{"compound": "A-type cerium(III) oxide", "method": "DFT (LDA)", "volume of the unit cell (Z = 1) [Å³]": 72.00}
{"compound": "monoclinic Sc4AsTe2Se2", "space_group": "C2/m", "method": "DFT-r2SCAN", "volume of the unit cell [Å³]": 443.8, "number of formula units Z": 2, "volume per atom [Å³]": 24.65}